First-principles data

Calculations on a neutral Pd-on-Ca antisite in Ca2RhPdN (space group P4/mmm) (40-atom cell, from the pure elements) with PET-OMat-S (machine-learned potential) yield a formation energy of 2.27 eV.
With LAK, we obtain for a neutral missing scandium atom in Mg₇Sc (space group Fm3̄m, #225) (64-atom host supercell, Sc-rich regime) (remark: doubtful: it includes the strain energy of another functional's geometry) a formation energy of 1.19 eV.